r2SCAN+rVV10 run on amorphous Sn52Zn35W13 oxide (remark: a learned potential made the glass) finished: density = 6.563 g/cm³, Young's modulus = 105.374 GPa, mean coordination of the cations = 5.323, mean bond length = 2.020 Å, formation energy = -1.803 eV/atom
r2SCAN+rVV10 run on C5HB2N2 (R-3m) finished: density = 2.60 g/cm³, energy above competing phases = 39 meV/atom, cohesive energy = 6.87 eV/atom
DFT (r2SCAN) run on Sn₄V₃Ta (Amm2) finished: density = 8.405 g/cm³, mean distance to the nearest neighbour = 2.727 Å, lattice constant a = 4.617 Å, lattice constant b = 4.621 Å, lattice constant c = 14.98 Å, mean distance from V to its 13 nearest neighbours = 2.915 Å
r2SCAN+rVV10 run on ZnAg₂SiTeS₃ (Cm) finished: density = 4.95 g/cm³, energy above competing phases = 107 meV/atom, cohesive energy = 3.52 eV/atom
DFT (r2SCAN) run on HfCuO₃ (P2₁) finished: density = 8.31 g/cm³, energy above competing phases = 56 meV/atom, cohesive energy = 6.29 eV/atom
DFT (r2SCAN) run on ZnBa₄ (I4/mmm) finished: density = 3.89 g/cm³
r2SCAN+rVV10 run on a-Hf₀.₄₇Zr₀.₂₇Mg₀.₁₆La₀.₁O₁.₇₉ (remark: a learned potential made the glass) finished: density = 7.200 g/cm³, Young's modulus = 131.501 GPa, mean coordination of the cations = 6.257, mean bond length = 2.153 Å, formation energy = -3.614 eV/atom
DFT (r2SCAN) run on HgBaCs₂SiTe₅ (Pnma) finished: density = 5.13 g/cm³, cohesive energy = 2.93 eV/atom
r2SCAN+rVV10 run on Zr₃Mg₂N₅ (C2/m) finished: density = 5.68 g/cm³, energy above competing phases = 12 meV/atom, cohesive energy = 6.30 eV/atom, states at Fermi level = 0.14 per eV per atom
DFT (r2SCAN) run on Fe₀.₆₈W₀.₁₂Hf₀.₁₁P₀.₀₉ metallic glass (remark: a learned potential made the glass) finished: density = 10.3 g/cm³
r2SCAN+rVV10 run on a-Ta₀.₃₇La₀.₃₆Hf₀.₂₇O₂ (remark: a learned potential made the glass) finished: density = 7.74 g/cm³
r2SCAN+rVV10 run on Mg2Al2Se4S (P-3m1) finished: density = 3.70 g/cm³, energy above competing phases = 29 meV/atom, cohesive energy = 4.02 eV/atom